{"formula": "Co3HfB", "sg": "Pm-3m", "xc": "DFT-r2SCAN", "ratio of absorption cross-section to particle volume for a small sphere suspended in water at wavelengths of 400 to 700 nm [μm²/μm³]": 12, "ratio of absorption cross-section to particle volume for a small sphere suspended in water at wavelengths of 700 to 1350 nm [μm²/μm³]": 4.0}
{"formula": "SnHgCu2TeS3", "sg": "Cm", "xc": "DFT-r2SCAN", "ratio of absorption cross-section to particle volume for a small sphere suspended in water at wavelengths of 400 to 700 nm [μm²/μm³]": 9.8, "ratio of absorption cross-section to particle volume for a small sphere suspended in water at wavelengths of 700 to 1350 nm [μm²/μm³]": 3.7}
{"formula": "Ag4TeSe5", "sg": "I4/m", "xc": "DFT-r2SCAN", "ratio of absorption cross-section to particle volume for a small sphere suspended in water at wavelengths of 400 to 700 nm [μm²/μm³]": 22, "ratio of absorption cross-section to particle volume for a small sphere suspended in water at wavelengths of 700 to 1350 nm [μm²/μm³]": 7.2}
{"formula": "GaRh3Hf2", "sg": "P-3m1", "xc": "DFT-r2SCAN", "ratio of absorption cross-section to particle volume for a small sphere suspended in water at wavelengths of 400 to 700 nm [μm²/μm³]": 11, "ratio of absorption cross-section to particle volume for a small sphere suspended in water at wavelengths of 700 to 1350 nm [μm²/μm³]": 8.9}
{"formula": "ZnYCa2", "sg": "P4mm", "xc": "DFT-r2SCAN", "ratio of absorption cross-section to particle volume for a small sphere suspended in water at wavelengths of 400 to 700 nm [μm²/μm³]": 39, "ratio of absorption cross-section to particle volume for a small sphere suspended in water at wavelengths of 700 to 1350 nm [μm²/μm³]": 6.3}
{"formula": "Al12Ni7Y2", "sg": "P-6", "xc": "DFT-r2SCAN", "ratio of absorption cross-section to particle volume for a small sphere suspended in water at wavelengths of 400 to 700 nm [μm²/μm³]": 14, "ratio of absorption cross-section to particle volume for a small sphere suspended in water at wavelengths of 700 to 1350 nm [μm²/μm³]": 5.6}
{"formula": "Pt2RhMg4", "sg": "R-3m", "xc": "DFT-r2SCAN", "ratio of absorption cross-section to particle volume for a small sphere suspended in water at wavelengths of 400 to 700 nm [μm²/μm³]": 23, "ratio of absorption cross-section to particle volume for a small sphere suspended in water at wavelengths of 700 to 1350 nm [μm²/μm³]": 4.8}
{"formula": "ScTiCu4Al2", "sg": "I41/amd", "xc": "DFT-r2SCAN", "ratio of absorption cross-section to particle volume for a small sphere suspended in water at wavelengths of 400 to 700 nm [μm²/μm³]": 17, "ratio of absorption cross-section to particle volume for a small sphere suspended in water at wavelengths of 700 to 1350 nm [μm²/μm³]": 6.2}
{"formula": "ZnTa3", "sg": "P4/mmm", "xc": "DFT-r2SCAN", "ratio of absorption cross-section to particle volume for a small sphere suspended in water at wavelengths of 400 to 700 nm [μm²/μm³]": 13, "ratio of absorption cross-section to particle volume for a small sphere suspended in water at wavelengths of 700 to 1350 nm [μm²/μm³]": 4.0}
{"formula": "Y4In2CN", "sg": "P-3m1", "xc": "DFT-r2SCAN", "ratio of absorption cross-section to particle volume for a small sphere suspended in water at wavelengths of 400 to 700 nm [μm²/μm³]": 26, "ratio of absorption cross-section to particle volume for a small sphere suspended in water at wavelengths of 700 to 1350 nm [μm²/μm³]": 6.9}
{"formula": "GaIr", "sg": "C2/m", "xc": "DFT-r2SCAN", "ratio of absorption cross-section to particle volume for a small sphere suspended in water at wavelengths of 400 to 700 nm [μm²/μm³]": 15, "ratio of absorption cross-section to particle volume for a small sphere suspended in water at wavelengths of 700 to 1350 nm [μm²/μm³]": 6.0}
{"formula": "AlCoTa", "sg": "P-62m", "xc": "DFT-r2SCAN", "ratio of absorption cross-section to particle volume for a small sphere suspended in water at wavelengths of 400 to 700 nm [μm²/μm³]": 8.7, "ratio of absorption cross-section to particle volume for a small sphere suspended in water at wavelengths of 700 to 1350 nm [μm²/μm³]": 2.3}